Simulation summary

Formula, Space group, Theory, Result
Sn₂CuCaLiTe₄, R3m, hybrid DFT (HSE06), "unit cell volume (hexagonal axes, 27 atoms) 776.2 Å³; volume per atom 28.75 Å³"
AlGaIn₂S₆, P6̄m2, DFT-PBE, unit-cell volume (10 atoms) 215.3 Å³
Cs3Ta2As4O12Cl, P-3, DFT (r2SCAN), unit cell volume (Z = 1) 456.9 Å³; volume per atom 20.77 Å³
AuPt₇, Fm3̄m, PET-OMAD-S (machine-learned potential), unit cell volume (32 atoms) 487.1 Å³